Computed values

tetragonal Mn2CoPd in P4/mmm, no. 123
functional: DFT-r2SCAN
C_abs/V of a small sphere in water (400–700 nm): 16 μm²/μm³
C_abs/V of a small sphere in water (700–1350 nm): 6.8 μm²/μm³

Ni5GaP2 in Immm
functional: DFT-r2SCAN
C_abs/V of a small sphere in water (400–700 nm): 23 μm²/μm³
C_abs/V of a small sphere in water (700–1350 nm): 4.7 μm²/μm³

monoclinic Hg2(HF2)F4 in C2/m, no. 12
functional: DFT-r2SCAN
C_abs/V of a small sphere in water (400–700 nm): 7.8 μm²/μm³
C_abs/V of a small sphere in water (700–1350 nm): 23 μm²/μm³

La6CoIrIn2 in I4/mmm
functional: DFT-r2SCAN
C_abs/V of a small sphere in water (400–700 nm): 20 μm²/μm³
C_abs/V of a small sphere in water (700–1350 nm): 6.0 μm²/μm³

TbZn12 in I4/mmm
functional: DFT-r2SCAN
C_abs/V of a small sphere in water (400–700 nm): 8.0 μm²/μm³
C_abs/V of a small sphere in water (700–1350 nm): 3.9 μm²/μm³

rhombohedral La2Zn15In2 in R-3m, no. 166
functional: DFT-r2SCAN
C_abs/V of a small sphere in water (400–700 nm): 8.6 μm²/μm³
C_abs/V of a small sphere in water (700–1350 nm): 2.9 μm²/μm³

monoclinic Ba5Au2N2 in C2/m, no. 12
functional: r²SCAN+rVV10
C_abs/V of a small sphere in water (400–700 nm): 22 μm²/μm³
C_abs/V of a small sphere in water (700–1350 nm): 9.4 μm²/μm³

tetragonal Rh2TiGe in I4/mmm, no. 139
functional: DFT-r2SCAN
C_abs/V of a small sphere in water (400–700 nm): 7.2 μm²/μm³
C_abs/V of a small sphere in water (700–1350 nm): 3.5 μm²/μm³